Computed values

alpha-quartz SiO₂ [P3₂21], hafnium–carbon complex (Hf(Si)–C(O)); r²SCAN (remark: C_O–Hf_Si(-1) has rearranged away from the named sites); complex binding energy (C(O)′ + Hf(Si)× -> (C(O)–Hf(Si))′, energy cost of separating the pair): 0.50 eV
monoclinic Ga₂O₃, lithium–calcium complex (Li(Ga)–Ca(Ga)); PBE0; complex binding energy (Ca(Ga)′ + Li(Ga)• -> (Ca(Ga)–Li(Ga))×, energy cost of separating the pair): 1.55 eV; complex binding energy (Ca(Ga)′ + Li(Ga)× -> (Ca(Ga)–Li(Ga))′, energy cost of separating the pair): 0.95 eV; complex binding energy (Ca(Ga)′ + Li(Ga)′ -> (Ca(Ga)–Li(Ga))′′, energy cost of separating the pair): 0.11 eV; complex binding energy (Ca(Ga)′ + Li(Ga)′′ -> (Ca(Ga)–Li(Ga))′′′, energy cost of separating the pair): -0.88 eV